Calculated properties

* Pd$_{4}$In$_{3}$Ga (space group No. 123): r2SCAN absorptive part of the interband relative permittivity at 0.5 eV 26, absorptive part of the interband relative permittivity at 0.75 eV 7.6, absorptive part of the interband relative permittivity at 1 eV 10, absorptive part of the interband relative permittivity at 1.25 eV 6.6, absorptive part of the interband relative permittivity at 1.5 eV 5.1, absorptive part of the interband relative permittivity at 2 eV 7.3